Compound & Method & Remark & Cahill-Watson-Pohl minimum thermal conductivity at T = 300 K [W/(m K)] & High-T Cahill-Watson-Pohl minimum thermal conductivity [W/(m K)] & Longitudinal speed of sound [km/s] & Shear wave velocity [km/s] \\
\hline
glassy zirconium scandium hafnium aluminum oxide (Sc/(Zr+Sc+Hf+Al) = 0.22, Hf/(Zr+Sc+Hf+Al) = 0.18, Al/(Zr+Sc+Hf+Al) = 0.14) & r2SCAN+rVV10 & a learned potential made the glass & 1.1 & 1.3 & 6.04 & 3.13 \\
glassy aluminum hafnium zirconium oxide (Hf/(Al+Hf+Zr) = 0.37, Zr/(Al+Hf+Zr) = 0.24) & r2SCAN+rVV10 & a learned potential made the glass & 1.1 & 1.3 & 5.78 & 3.02 \\
glassy aluminum potassium silicon strontium oxide (K/(Al+K+Si+Sr) = 0.25, Si/(Al+K+Si+Sr) = 0.16, Sr/(Al+K+Si+Sr) = 0.13) & r2SCAN+rVV10 & a learned potential made the glass & 0.93 & 1.0 & 5.47 & 3.03 \\
glassy Ga–As–Se (17 at.% Ga, 48 at.% As and 35 at.% Se) & r2SCAN+rVV10 & a learned potential made the glass; the alloy has partly unmixed; its conductivities tend to be high & 0.35 & 0.36 & 2.73 & 1.51 \\
glassy Ge–Sb–Te (23 at.% Ge, 47 at.% Sb and 30 at.% Te) & r2SCAN+rVV10 & a learned potential made the glass; its conductivities tend to be high & 0.29 & 0.30 & 2.57 & 1.42 \\
glassy aluminum silicon barium oxide (Si/(Al+Si+Ba) = 0.22, Ba/(Al+Si+Ba) = 0.06) & r2SCAN+rVV10 & a learned potential made the glass & 1.2 & 1.5 & 6.53 & 3.73 \\
glassy Zn-In-Ga-O (cation ratio Zn:In:Ga = 67:20:13) & r2SCAN+rVV10 & a learned potential made the glass & 0.92 & 1.0 & 4.99 & 2.46 \\
glassy Ge–As–Sb–Se (26 at.% Ge, 5 at.% As, 13 at.% Sb and 56 at.% Se) & r2SCAN+rVV10 & a learned potential made the glass; its conductivities tend to be high & 0.29 & 0.29 & 2.39 & 1.31 \\
glassy silicon hafnium aluminum oxide (Hf/(Si+Hf+Al) = 0.36, Al/(Si+Hf+Al) = 0.25) & r2SCAN+rVV10 & a learned potential made the glass & 0.94 & 1.0 & 4.91 & 2.75 \\
glassy Si$_{0.47}$C$_{0.53}$:H (34 at.% H, density 2.326 g/cm³) & r2SCAN+rVV10 & a learned potential made the glass & 1.7 & 2.5 & 9.15 & 5.53 \\
glassy zirconium aluminum lanthanum titanium oxide (Al/(Zr+Al+La+Ti) = 0.26, La/(Zr+Al+La+Ti) = 0.26, Ti/(Zr+Al+La+Ti) = 0.12) & r2SCAN+rVV10 & a learned potential made the glass & 0.98 & 1.1 & 5.48 & 2.84 \\
glassy titanium zirconium aluminum oxide (Zr/(Ti+Zr+Al) = 0.35, Al/(Ti+Zr+Al) = 0.09) & r2SCAN+rVV10 & a learned potential made the glass & 1.2 & 1.4 & 6.38 & 3.35 \\